Simulation summary

Li2IBr (space group R3); PBE; unit cell volume (hexagonal axes): 1426 Å³; number of atoms in the cell: 36
triclinic InPS₂Se₂ (space group P1, triclinic); r2SCAN; unit cell volume: 161.9 Å³; number of atoms in the cell: 6
RbSnBr3 (space group R-3c); LDA; unit cell volume (hexagonal axes): 1039 Å³; number of atoms in the cell: 30; volume per atom: 34.62 Å³
monoclinic Sc₂In₂As₃F₃ (space group C2, monoclinic); PBEsol; unit cell volume (20 atoms): 430.2 Å³; volume per atom: 21.51 Å³
tetragonal Ga₄Sn₃Pb (space group I4̄2m, tetragonal); PET-OMAD-S (machine-learned potential); unit cell volume (16 atoms): 372.2 Å³; volume per atom: 23.26 Å³
orthorhombic NbCoGe (space group Pnma, orthorhombic); r2SCAN; unit cell volume (12 atoms): 167.8 Å³; volume per atom: 13.98 Å³
BaSrPb4Te6 (space group C2/m); rev-vdW-DF2; unit cell volume: 900.7 Å³; number of formula units Z: 2
Ca2TlTaO6 (space group P4/mmm); PBE; unit cell volume (Z = 1): 144.2 Å³